Calculated properties

Within PBEsol, CrMoC2 (space group P4/mmm, #123) is found to have a unit cell volume (4 atoms) of 37.77 Å³ and a volume per atom of 9.442 Å³.
NbWMn4 (space group P-3m1) was studied in MACE-MPA-0 (machine-learned potential), where its volume of the unit cell (Z = 2) equals 154.0 Å³.
Within r2SCAN+SOC, TiW2Ga (space group P4/mmm, #123) is found to have a cell volume V (Z = 1) of 62.06 Å³.
Within PBE+U, CaMn3O7 (space group R-3) is found to have a unit cell volume (hexagonal axes) of 848.1 Å³ and a number of formula units Z of 6.